crystal, symmetry, functional, result
monoclinic LaY3O6, Cm, PBEsol, conventional cell volume 278.9 Å³; number of atoms in the cell 20
trigonal Ba3HfZrTiO9, P3m1, vdW-DF2, conventional cell volume 223.9 Å³; number of atoms in the cell 15; volume per atom 14.93 Å³
Sc3FeSi3, Pnma, PBE, conventional cell volume 465.4 Å³; number of formula units Z 4
tetragonal TaAg2Ga3, P4mm, MACE-MPA-0 (machine-learned potential), conventional cell volume 104.0 Å³; number of formula units Z 1; volume per atom 17.34 Å³
tetragonal La2Rh4IrAs3, P-4m2, r2SCAN, conventional cell volume (10 atoms) 186.7 Å³
triclinic Sc13Ni2, P-1, r2SCAN, conventional cell volume (15 atoms) 337.5 Å³
orthorhombic LiBiTeO6, Imma, PET-OMat-S+D3(BJ) (machine-learned potential), conventional cell volume 568.4 Å³; number of atoms in the cell 36
ilmenite sodium bismuthate(V), R-3, PBEsol, "conventional cell volume (hexagonal axes, 30 atoms) 434.8 Å³"